Task: estimate the r2SCAN meta-GGA result for RbGaH in R-3m, no. 166 (cell parameters taken from KGaH).
Answer: electronic DOS in a window of about ±0.2 eV centered on the Fermi energy 0.043 states/eV per atom

Q: What does LAK give for V2CSb in P6_3/mmc, no. 194?
A: The electronic DOS in a window of about ±0.2 eV centered on the Fermi energy is 0.898 states/eV per atom.

Task: estimate the r²SCAN-L result for Nb3Pd2 in I4/mmm, no. 139 (under biaxial strain of -3% in the (001) plane).
Answer: electronic DOS in a window of about ±0.2 eV centered on the Fermi energy 0.732 states/eV per atom

Task: estimate the HSE12s result for W3VCN in Imm2, no. 44 (biaxially strained by +3% in the (010) plane, cell otherwise fixed).
Answer: electronic DOS in a window of about ±0.2 eV centered on the Fermi energy 0.262 states/eV per atom, strain energy per atom 52.28 meV atom⁻¹ and mean in-plane normal stress in the tension-positive convention 22.37 GPa

Task: estimate the mBEEF result for Ti4MoWC4 in Pm, no. 6.
Answer: electronic DOS in a window of about ±0.2 eV centered on the Fermi energy 0.287 states/eV per atom

Task: estimate the DFT (PBEsol) result for Ir3Pt in R-3m.
Answer: electronic DOS in a window of about ±0.2 eV centered on the Fermi energy 1.091 states/eV per atom and mean Fermi velocity ⟨vF⟩ 5.227 10⁵ m/s

Task: estimate the HSE06 hybrid DFT result for PtCo4Ni3 in Pmm2 (+1% biaxial strain in the (010) plane) (remark: doubtful: the cells may be in different spin or electronic states, so their differences needn't come from the stated change).
Answer: electronic DOS in a window of about ±0.2 eV centered on the Fermi energy 0.393 states/eV per atom, spin polarisation in the vicinity of the Fermi level -44.20 % and largest on-site spin moment 2.180 μB

Q: What does r2SCAN meta-GGA give for Zr2TiVN4 in P3m1, no. 156?
A: The electronic DOS in a window of about ±0.2 eV centered on the Fermi energy is 0.520 states/eV per atom.